Simulation summary

GGA-PBEsol predicts that Pt2Si [I4/mmm] has a cell volume (6 atoms) of 91.75 Å³.
revTPSS gives orthorhombic perovskite samarium scandate a cell volume V of 254.6 Å³, a number of formula units Z of 4 and a volume per atom of 12.73 Å³.